With PBEsol+D3(BJ), we obtain for α-GaLiO₂ (R-3m, No. 166) a cell volume V (hexagonal axes) of 106.2 Å³ and a number of formula units Z of 3.